DFT results

Task: estimate the r2SCAN result for La2PdZn2 (C2/m).
Answer: first-neighbor distance r(Zn–Zn) 2.50 Å, nearest-neighbour bond length d(Pd–Zn) 2.63 Å, nearest-neighbour bond length d(La–Pd) 2.95 Å and nearest-neighbour bond length d(La–Zn) 3.04 Å